NiZrSnO6 in P-1 | r2SCAN+U+rVV10 | volume of the conventional unit cell (72 atoms) 846.0 Å³ | volume per atom 11.75 Å³
Sc2FeAgC in P4/mmm | r2SCAN | volume of the conventional unit cell 78.65 Å³ | number of atoms in the cell 5
LiSi2N3 in Cmc2_1 | PBEsol | volume of the conventional unit cell (Z = 4) 233.6 Å³
K3PaSi2O8 in P-3m1 | r2SCAN | volume of the conventional unit cell 226.4 Å³ | number of atoms in the cell 14
NaLiPtH4 in I-4m2 | PBE | volume of the conventional unit cell 162.5 Å³ | number of atoms in the cell 14
Ba3Pt2Zn4 in C2/m | r2SCAN | volume of the conventional unit cell (Z = 2) 482.0 Å³
potassium tritelluride in Pnma | PBE | volume of the conventional unit cell (Z = 4) 789.3 Å³ | volume per atom 39.47 Å³
CuHgCl3 in P21/m | r2SCAN+rVV10 | volume of the conventional unit cell 240.3 Å³ | number of formula units Z 2
HfPd8 in I4/mmm | r2SCAN | volume of the conventional unit cell (Z = 2) 275.9 Å³ | volume per atom 15.33 Å³
Mg2Zr2Zn in I4/mmm | HSE06 | volume of the conventional unit cell 206.7 Å³ | number of formula units Z 2
BaInPdCd in R3m | PBEsol | volume of the conventional unit cell (hexagonal axes, Z = 3) 331.1 Å³
Zn2AlPN4 in Aem2 | r2SCAN | volume of the conventional unit cell (32 atoms) 332.5 Å³ | volume per atom 10.39 Å³
silicon carbide in P3m1 | PBEsol | volume of the conventional unit cell 103.5 Å³ | number of formula units Z 5
La2ScGaO6 in Fm-3m | PBEsol | volume of the conventional unit cell (Z = 4) 490.5 Å³
cryolite-type Na3CuF6 in P2_1/c | r2SCAN+U | volume of the conventional unit cell (20 atoms) 238.6 Å³
Ru2O5 in C2/m | r2SCAN | volume of the conventional unit cell 176.1 Å³ | number of formula units Z 2